## tetragonal SnGe₂Si [I4̄2d]
r2SCAN + spin-orbit coupling results
remark: The undoped crystal's own electrons and holes change the coefficient by 10 μV/K or more up to 10¹⁸ per cm³ at 600 K and up to 10¹⁹ at 900 K, and the second set's often at heavier doping and lower temperature too. Those values, of which some even have their sign reversed, hang on the gap, and on giving electrons and holes the same relaxation time. r2SCAN usually makes a gap too narrow. HSE06 gives these bands a gap of 0.92 eV
undoped conductivity σ along lattice vector a divided by scattering time τ at room temperature: 3.3e-05 ×10¹⁸ per Ω m s
undoped conductivity σ along lattice vector a divided by scattering time τ at 600 K: 0.032 ×10¹⁸ per Ω m s
undoped conductivity σ along lattice vector a divided by scattering time τ at 900 K: 0.42 ×10¹⁸ per Ω m s
intrinsic σ/τ along c at room temperature: 2.9e-05 ×10¹⁸ per Ω m s
intrinsic σ/τ along c at 600 K: 0.027 ×10¹⁸ per Ω m s
intrinsic σ/τ along c at 900 K: 0.36 ×10¹⁸ per Ω m s

## monoclinic Cu₂ZrTeSeS [C2/m]
HSE06 + spin-orbit coupling results
undoped conductivity σ divided by scattering time τ at 600 K: 0.0069 ×10¹⁸ per Ω m s
undoped conductivity σ divided by scattering time τ at 900 K: 0.11 ×10¹⁸ per Ω m s